DFT results

Compound; Space group; Functional; Remark; Result
LiMgSb; F-43m; r2SCAN; -; "volume of the conventional unit cell (Z = 4) 254.8 Å³; volume per atom 21.23 Å³"
tetragonal MnFe2Pt2Ni5; P4/mmm; CHGNet 0.3.0 (machine-learned potential); -; "volume of the conventional unit cell (10 atoms) 122.7 Å³; volume per atom 12.27 Å³"
tetragonal Sc2NiTl; P4/mmm; LDA; -; "volume of the conventional unit cell 71.90 Å³; number of atoms in the cell 4; volume per atom 17.97 Å³"
SnTiSe4; I-4; PBE; doubtful; "volume of the conventional unit cell 384.1 Å³; number of atoms in the cell 12; volume per atom 32.01 Å³"
anhydrite (CaSO4); Cmcm; r2SCAN; -; "volume of the conventional unit cell (24 atoms) 304.3 Å³; volume per atom 12.68 Å³"
Ga3AlPAs3; Cm; PET-OMAD-S (machine-learned potential); -; "volume of the conventional unit cell 353.5 Å³; number of atoms in the cell 16; volume per atom 22.09 Å³"
Mg2Pt2Sn; P3m1; r2SCAN; -; volume of the conventional unit cell (5 atoms) 93.65 Å³
monoclinic GaPO4; C2/m; CHGNet 0.3.0+D3(BJ) (machine-learned potential); -; "volume of the conventional unit cell 268.9 Å³; number of formula units Z 4"
tetragonal SrSmCoO4; I4mm; r2SCAN; -; volume of the conventional unit cell (14 atoms) 170.1 Å³
orthorhombic BaCaCdSb2; Cmc2_1; HSE06; -; "volume of the conventional unit cell 668.4 Å³; number of atoms in the cell 20"
hexagonal ThCo2; P6/mmm; PBEsol; -; "volume of the conventional unit cell (3 atoms) 51.32 Å³; volume per atom 17.11 Å³"
Sr2CuWO6; I4/m; PBEsol; -; "volume of the conventional unit cell 246.2 Å³; number of formula units Z 2"
monoclinic WMoS4; Cm; PET-OMAD-S+D3(BJ) (machine-learned potential); -; volume of the conventional unit cell (12 atoms) 195.8 Å³
trigonal AgI; P3m1; r2SCAN+D4; -; volume of the conventional unit cell (Z = 5) 295.4 Å³
CdMgSSe; Cm; HSE06; -; "volume of the conventional unit cell 412.5 Å³; number of atoms in the cell 16"
Ba2LaAcO4Br2; Amm2; r2SCAN; -; volume of the conventional unit cell (20 atoms) 496.0 Å³
cubic Mg3CdF8; Pm-3m; PBE; -; "volume of the conventional unit cell 136.0 Å³; number of formula units Z 1; volume per atom 11.33 Å³"
tetragonal Bi2RuAlO6; P4/mmm; PBE; -; "volume of the conventional unit cell 118.2 Å³; number of formula units Z 1"
tetragonal ZnBe4Se2Te3; I-4m2; r2SCAN+rVV10+SOC; -; volume of the conventional unit cell (Z = 2) 425.4 Å³
rhombohedral GeSbTe3; R3m; rVV10; -; "volume of the conventional unit cell (hexagonal axes) 479.0 Å³; number of atoms in the cell 15; volume per atom 31.93 Å³"
rhombohedral C3GeSi10; R3m; PBEsol; -; volume of the conventional unit cell (hexagonal axes, 42 atoms) 656.3 Å³
monoclinic Zr2Zn; C2/m; PBEsol; -; "volume of the conventional unit cell 118.2 Å³; number of atoms in the cell 6"
monoclinic Hg3BiI3; Pm; r2SCAN; -; volume of the conventional unit cell (Z = 1) 285.6 Å³
monoclinic Cu2ZnGeSeS3; Cm; r2SCAN+rVV10; -; volume of the conventional unit cell (Z = 2) 304.6 Å³
tetragonal Zr2TiAu; P4_2/mmc; r2SCAN+SOC; -; "volume of the conventional unit cell 155.3 Å³; number of formula units Z 2; volume per atom 19.42 Å³"
Ca2ZrHfO6; R3m; PBE; -; "volume of the conventional unit cell (hexagonal axes) 427.3 Å³; number of atoms in the cell 30"
LaVMn2; Cmcm; r2SCAN; -; "volume of the conventional unit cell (80 atoms) 1668 Å³; volume per atom 20.85 Å³"
monoclinic Sb5O7F; C2/m; r2SCAN+rVV10; -; "volume of the conventional unit cell (52 atoms) 885.6 Å³; volume per atom 17.03 Å³"
tetragonal Nb2Co5NiAl4; I4/mmm; OFR2; -; volume of the conventional unit cell (Z = 2) 289.5 Å³
cubic TaRuRhGa; F-43m; HISS; -; volume of the conventional unit cell (16 atoms) 231.2 Å³
InSn4Bi; C2/m; r2SCAN; -; volume of the conventional unit cell (24 atoms) 691.9 Å³
rhombohedral GeSb2Te4; R3m; rev-vdW-DF2; -; "volume of the conventional unit cell (hexagonal axes) 654.7 Å³; number of atoms in the cell 21; volume per atom 31.18 Å³"